{"formula": "rhombohedral ZnSiO₃", "sg": "R3c", "xc": "HSE", "cell volume (hexagonal axes) [Å³]": 251.3, "number of formula units Z": 6}
{"formula": "hexagonal CeRaN₂", "sg": "P6₃/mmc", "xc": "r²SCAN", "cell volume (8 atoms) [Å³]": 154.2}
{"formula": "monoclinic WScCa₂O₆", "sg": "C2/m", "xc": "HSE", "cell volume [Å³]": 242.4, "number of formula units Z": 2}
{"formula": "tetragonal TiHfPbSrO₆", "sg": "I4̄", "xc": "MACE-MPA-0 (machine-learned potential)", "cell volume (20 atoms) [Å³]": 264.9}
{"formula": "monoclinic Sc₄GeTe₄", "sg": "C2/m", "xc": "r²SCAN+D4", "cell volume [Å³]": 479.2, "number of formula units Z": 2, "volume per atom [Å³]": 26.62}
{"formula": "monoclinic Fe₄Ba₄O₉", "sg": "P2/m", "xc": "r²SCAN+U", "cell volume [Å³]": 264.7, "number of formula units Z": 1}
{"formula": "rhombohedral SmOBr", "sg": "R3̄m", "xc": "r²SCAN+rVV10", "cell volume (hexagonal axes, Z = 6) [Å³]": 397.1}
{"formula": "cubic TaTl₃S₄", "sg": "I4̄3m", "xc": "r²SCAN", "cell volume (16 atoms) [Å³]": 465.0, "volume per atom [Å³]": 29.06}
{"formula": "SnGeO4", "sg": "Cmmm", "xc": "SevenNet-l3i5 (machine-learned potential)", "cell volume [Å³]": 133.8, "number of atoms in the cell": 12}
{"formula": "Mg10SeSTe8", "sg": "C222", "xc": "GGA-PBEsol", "cell volume [Å³]": 1253, "number of atoms in the cell": 40, "volume per atom [Å³]": 31.32}
{"formula": "tetragonal Al₂PtPd₉", "sg": "P4/mmm", "xc": "r²SCAN", "cell volume [Å³]": 175.8, "number of formula units Z": 1, "volume per atom [Å³]": 14.65}
{"formula": "orthorhombic SnCuAg₂", "sg": "Imm2", "xc": "GGA-PBEsol", "cell volume (Z = 2) [Å³]": 134.5}